DFT results

Q: What does r2SCAN+U give for CuNdO<sub>3</sub> in R-3c (remark: 4f moments left out)?
A: The net magnetic moment per f.u. is 0.00 Bohr magnetons.